Computed values

Q: What does r2SCAN+rVV10 give for C5H8N4O4 (Cc)?
A: The dE_g/dP is -112 meV/GPa, the calculated dE_g/d ln V is 2.20 eV, the calculated derivative of the smallest direct gap with respect to ln V is 2.20 eV and the bulk modulus is 19.6 GPa.

Task: estimate the vdW-DF result for In2TeSe (P3m1).
Answer: cell volume per atom 37.5 Å³/atom